Computed values

At the GGA-PBEsol level, ThTlTe2Br in P21/m shows a unit cell volume of 380.6 Å³ and a number of formula units Z of 2.
According to r²SCAN, Zn₂La in P6/mmm has a unit cell volume of 68.61 Å³, a number of atoms in the cell of 3 and a volume per atom of 22.87 Å³.
At the r²SCAN level, CaZnAl in R-3m shows a unit cell volume (hexagonal axes, Z = 18) of 1097 Å³.
At the r²SCAN level, NiAs-type MgTe in P63/mmc shows a unit cell volume (Z = 2) of 105.3 Å³ and a volume per atom of 26.32 Å³.
At the r²SCAN level, Tl16AlGa in C2/m shows a unit cell volume of 1041 Å³ and a number of formula units Z of 2.
According to PET-OMAD-S (machine-learned potential), Cd₃PbS₃Se in R3m has a unit cell volume (hexagonal axes) of 665.7 Å³ and a number of formula units Z of 3.
At the r2SCAN+U level, Sm2MnScO6 in P21/c shows a unit cell volume (20 atoms) of 243.6 Å³ and a volume per atom of 12.18 Å³.
At the GGA-PBEsol level, Al₂O₃ in R3̄ shows a unit cell volume (hexagonal axes, Z = 6) of 270.0 Å³ and a volume per atom of 9.000 Å³.
At the r2SCAN+rVV10 level, ThIF3 in P21/m shows a unit cell volume of 197.0 Å³ and a number of formula units Z of 2.
According to GGA-PBE, tetragonal Mo₅Si₃ has a unit cell volume of 467.3 Å³ and a number of formula units Z of 4.
At the PET-OMat-S (machine-learned potential) level, Pd₃Ca₂ in Immm shows a unit cell volume of 215.7 Å³ and a number of formula units Z of 2.
At the r²SCAN level, PdSr₂Ge in Amm2 shows a unit cell volume of 232.0 Å³ and a number of formula units Z of 2.
At the r²SCAN level, NiAgCu2 in I-4m2 shows a unit cell volume of 100.8 Å³, a number of atoms in the cell of 8 and a volume per atom of 12.60 Å³.
According to r²SCAN, δ-Pd2Al3 in P-3m1 has a unit cell volume (5 atoms) of 79.47 Å³.
At the GGA-PBEsol level, InIr₂Ti in Fm3̄m shows a unit cell volume of 249.9 Å³, a number of formula units Z of 4 and a volume per atom of 15.62 Å³.
According to HSE06, TiSn9O20 in C2/m has a unit cell volume of 710.4 Å³ and a number of formula units Z of 2.
At the GGA-PBEsol level, Pb2HfSnO6 in I4/m shows a unit cell volume of 270.9 Å³ and a number of atoms in the cell of 20.
According to r2SCAN+U+rVV10, Mn₄F₁₁ in P1 has a unit cell volume of 197.7 Å³ and a number of formula units Z of 1.
According to r²SCAN, BeMnCaP₂ in P2₁/c has a unit cell volume (Z = 4) of 354.2 Å³.
At the GGA-PBEsol level, In₂ZnSe₄ in P4̄2m shows a unit cell volume (Z = 1) of 185.7 Å³.
According to r2SCAN+U, PdNiK₂F₆ in P4/nbm has a unit cell volume of 559.2 Å³ and a number of atoms in the cell of 40.
According to r²SCAN, Sn₃Ti₂Hf₃ in P6₃/mcm has a unit cell volume of 326.2 Å³ and a number of atoms in the cell of 16.
At the r2SCAN+rVV10 level, CsNiPaTe3 in P21/m shows a unit cell volume (12 atoms) of 411.5 Å³.
According to MACE-MPA-0 (machine-learned potential), α-quartz SiO2 in P3221 has a unit cell volume of 120.4 Å³ and a number of formula units Z of 3.